GGA-PBEsol run on MoFe2Al [#139] finished: unit cell volume = 97.45 Å³, number of formula units Z = 2
MS-PBEl run on SrGaAlSe4 [#125] finished: unit cell volume (14 atoms) = 392.7 Å³
GFN1-xTB (tight binding) run on SnSi5 [#10] finished: unit cell volume = 280.1 Å³, number of atoms in the cell = 12
r²SCAN run on α-Al finished: unit cell volume (4 atoms) = 63.72 Å³